DFT results

TlAsF6 (R-3m) | r2SCAN meta-GGA | magnetic moment: 0.00 μB per formula unit
stannite InZn2CuS4 | r2SCAN meta-GGA | magnetic moment: 0.00 μB per formula unit
Bi16Lu15TlO48 (R3) | r²SCANh | magnetic moment: 0.00 μB per formula unit
GaTeCl (Pnnm) | HSE06+D3 | magnetic moment: 0.00 μB per formula unit
Cr4Zr2Ge3C3 (C2/c) | r2SCAN meta-GGA | magnetic moment: 0.00 μB per formula unit
Ta2PdS5 (C2/m) | r²SCAN+rVV10 | magnetic moment: 0.00 μB per formula unit
VNbSc2O7 (Cm) | HLE17 (remark: another spin order may be lower) | magnetic moment: 2.00 μB per formula unit
Sc15C19 (P4/mnc) | r2SCAN meta-GGA | magnetic moment: 0.00 μB per formula unit
Y3La (Cmcm) | r2SCAN meta-GGA | magnetic moment: 2.17 μB per formula unit
NbReO6 (C2/m) | r2SCAN meta-GGA | magnetic moment: 0.00 μB per formula unit
LaAsS (Pnma) | DFT (PBE) | magnetic moment: 0.00 μB per formula unit
Nb16CrBa7O48 (Pm) | r²SCANh (remark: the magnetic order is undecided) | magnetic moment: 4.00 μB per formula unit
BeOs2B (P-6m2) | r2SCAN meta-GGA | magnetic moment: 0.00 μB per formula unit
CsScMgSb2 (I-4m2) | r2SCAN meta-GGA | magnetic moment: 0.00 μB per formula unit
CrSbS3 (Pnma) | r²SCAN+rVV10 | magnetic moment: 3.0 μB per formula unit
ZnV2Si3 (P-1) | r2SCAN meta-GGA | magnetic moment: 0.00 μB per formula unit
Ga2Te3 (Cc) | r²SCAN+rVV10 | magnetic moment: 0.00 μB per formula unit
FeMo4Se8 (F-43m) | r2SCAN meta-GGA (remark: another spin order may be lower) | magnetic moment: 5.79 μB per formula unit
Ga8Ir3Tb3 (Immm) | r2SCAN meta-GGA (remark: 4f moments left out) | magnetic moment: 0.00 μB per formula unit
SrTeO3 (P213) | r2SCAN meta-GGA | magnetic moment: 0.00 μB per formula unit
GaIn3Zr5 (P63/mcm) | r2SCAN meta-GGA | magnetic moment: 0.00 μB per formula unit
LuKS2 (R-3m) | HSE06 hybrid DFT | magnetic moment: 0.00 μB per formula unit
HfAl2Se5 (P-3m1) | r²SCAN+rVV10 | magnetic moment: 0.00 μB per formula unit
ThSiTe (P4/nmm) | r2SCAN meta-GGA | magnetic moment: 0.00 μB per formula unit